{"formula": "In2GeTe", "sg": "I-42d", "case": "temperature: 300", "xc": "Boltzmann equation in r2SCAN+rVV10", "mean phonon thermal conductivity κ_ph at room temperature calculated using r2SCAN with van der Waals corrections [W/mK]": 5.33, "lattice thermal conductivity along the least conductive direction at room temperature (BTE, r2SCAN) [W/mK]": 4.84, "anisotropy factor κ_lat(max)/κ_lat(min) at room temperature from the BTE with the r2SCAN meta-GGA": 1.15, "mean relative phonon linewidth at room temperature (BTE, r2SCAN) [%]": 1.04, "off-diagonal fraction κ_OD/κ_L at room temperature (BTE, r2SCAN) [%]": 1.89}
{"formula": "cubic CdPo", "sg": "F-43m, no. 216", "case": "temperature: 300", "xc": "Boltzmann equation in r2SCAN+rVV10", "remark": "without scattering by electrons", "mean phonon thermal conductivity κ_ph at room temperature calculated using r2SCAN with van der Waals corrections [W/mK]": 2.45, "lattice thermal conductivity along the least conductive direction at room temperature (BTE, r2SCAN) [W/mK]": 2.45, "anisotropy factor κ_lat(max)/κ_lat(min) at room temperature from the BTE with the r2SCAN meta-GGA": 1.00}
{"formula": "Cd2In6Sn2AsP9", "sg": "C2", "case": "temperature: 300", "xc": "Boltzmann equation in r2SCAN+rVV10", "mean phonon thermal conductivity κ_ph at room temperature calculated using r2SCAN with van der Waals corrections [W/mK]": 21.0, "lattice thermal conductivity along the least conductive direction at room temperature (BTE, r2SCAN) [W/mK]": 18.51, "anisotropy factor κ_lat(max)/κ_lat(min) at room temperature from the BTE with the r2SCAN meta-GGA": 1.21, "mean relative phonon linewidth at room temperature (BTE, r2SCAN) [%]": 0.49}